Computed values

| Formula | Space group | Method | Result | observed |
|---|---|---|---|---|
| MnAg₄Sb₂S₆ | P2₁/c | r²SCAN shifted to the HSE06 gap | refractive index at 589 nm for light polarized at 15° to a 3.18; index of refraction along b at a wavelength of 589 nm 3.23; principal index of refraction at λ = 589 nm with vibration direction 46° from c 3.23 | - |
| C₉H₅Cl₂NO | P2/c | r²SCAN+rVV10 shifted to the HSE06 gap | index of refraction along b at a wavelength of 589 nm 1.75; refractive index at 589 nm nearly normal to the ab plane 2.10; refractive index at 589 nm for light polarized at 4° to a 2.18 | - |
| Rb6O2Se | P31m | r²SCAN+rVV10 shifted to the HSE06 gap | refractive index perpendicular to the c axis at 589 nm 1.92; refractive index at 589 nm for light polarized along c 1.97 | - |
| Na3Tb3ZrS8 | R-3m | r²SCAN shifted to the HSE06 gap | refractive index perpendicular to the c axis at 589 nm 2.52; refractive index at 589 nm for light polarized along c 2.28 | - |
| Pb₃CsBr₇ | C2/m | r²SCAN shifted to the HSE06 gap+SOC | principal index of refraction at λ = 589 nm with vibration direction 30° from c 2.37; refractive index at 589 nm for light polarized at 44° to a 2.40; index of refraction along b at a wavelength of 589 nm 2.61 | - |
| Al₂SiO₅ | Pnnm | r²SCAN shifted to the HSE06 gap | refractive index n_a at 589 nm 1.62; index of refraction along b at a wavelength of 589 nm 1.61; refractive index at 589 nm for light polarized along c 1.61 | refractive index = 1.639 (andalusite), refractive index = 1.63 (andalusite, at 589 nm, birefringent) |
| Cs2K2OBr2 | I4/mmm | r²SCAN+rVV10 shifted to the HSE06 gap | refractive index perpendicular to the c axis at 589 nm 1.67; refractive index at 589 nm for light polarized along c 1.81 | - |
| Ra2La2NiW2O12 | R-3m | r²SCAN+U shifted to the HSE06 gap | refractive index perpendicular to the c axis at 589 nm 2.24; refractive index at 589 nm for light polarized along c 2.17 | - |
| Ti₄PbCa₃O₁₂ | Pm | r²SCAN shifted to the HSE06 gap | principal index of refraction at λ = 589 nm with vibration direction 8° from c 2.39; index of refraction along b at a wavelength of 589 nm 2.42; 589 nm index of refraction with vibration direction approximately normal to (100) 2.44 | - |
| NaSc(HPO4)2 | Cc | r²SCAN shifted to the HSE06 gap | principal index of refraction at λ = 589 nm with vibration direction 9° from c 1.58; index of refraction along b at a wavelength of 589 nm 1.60; 589 nm index of refraction with vibration direction approximately normal to (100) 1.60 | - |
| RhMgAgF₆ | P3̄1c | r²SCAN shifted to the HSE06 gap | refractive index perpendicular to the c axis at 589 nm 1.68; refractive index at 589 nm for light polarized along c 1.67 | - |
| AuCuRb₂O₄ | Amm2 | r²SCAN shifted to the HSE06 gap | refractive index n_a at 589 nm 2.18; index of refraction along b at a wavelength of 589 nm 1.59; refractive index at 589 nm for light polarized along c 1.97 | - |
| ZrInAuTe₃ | P2₁/m | r²SCAN shifted to the HSE06 gap+SOC | principal index of refraction at λ = 589 nm with vibration direction 3° from c 3.95; index of refraction along b at a wavelength of 589 nm 3.84; 589 nm index of refraction with vibration direction approximately normal to (100) 4.30 | - |
| Cu₂Sr₂SeSF₂ | P4mm | r²SCAN shifted to the HSE06 gap | refractive index perpendicular to the c axis at 589 nm 2.43; refractive index at 589 nm for light polarized along c 2.26 | - |
| CuCe₃SiS₇ | P6₃ | r²SCAN shifted to the HSE06 gap | refractive index perpendicular to the c axis at 589 nm 2.49; refractive index at 589 nm for light polarized along c 2.43 | - |
| CsAsP₂Se₇ | C2 | r²SCAN+rVV10 shifted to the HSE06 gap | refractive index along c* at a wavelength of 589 nm 2.86; index of refraction along b at a wavelength of 589 nm 3.29; refractive index n_a at 589 nm 3.40 | - |
| Mg₅GeBr₁₂ | C2/m | r²SCAN+rVV10 shifted to the HSE06 gap | refractive index along c* at a wavelength of 589 nm 1.97; refractive index n_a at 589 nm 2.02; index of refraction along b at a wavelength of 589 nm 2.02 | - |
| AcCeCs₂Se₄ | P2/m | r²SCAN+rVV10 shifted to the HSE06 gap | refractive index along c* at a wavelength of 589 nm 2.05; index of refraction along b at a wavelength of 589 nm 2.13; refractive index n_a at 589 nm 2.13 | - |
| PuTlSbO₆ | Cm | r²SCAN shifted to the HSE06 gap | principal index of refraction at λ = 589 nm with vibration direction 61° from c 2.19; index of refraction along b at a wavelength of 589 nm 2.24; refractive index at 589 nm for light polarized at 25° to a 2.32 | - |
| NpLaBr₆ | P6̄ | r²SCAN+rVV10 shifted to the HSE06 gap | refractive index perpendicular to the c axis at 589 nm 1.97; refractive index at 589 nm for light polarized along c 2.02 | - |
| HfTe₅ | Cm | r²SCAN+rVV10 shifted to the HSE06 gap | refractive index n_a at 589 nm 3.84; index of refraction along b at a wavelength of 589 nm 3.62; refractive index along c* at a wavelength of 589 nm 3.78 | - |
| ordered PuOBr₀.₅Cl₀.₅ | P4mm | r²SCAN+rVV10 shifted to the HSE06 gap | refractive index perpendicular to the c axis at 589 nm 2.22; refractive index at 589 nm for light polarized along c 2.20 | - |
| PdLiIO₆ | P3̄1c | r²SCAN shifted to the HSE06 gap | refractive index perpendicular to the c axis at 589 nm 2.47; refractive index at 589 nm for light polarized along c 2.09 | - |
| K₂TeSe₂ | Cmc2₁ | r²SCAN+rVV10 shifted to the HSE06 gap | refractive index n_a at 589 nm 3.99; index of refraction along b at a wavelength of 589 nm 2.31; refractive index at 589 nm for light polarized along c 3.27 | - |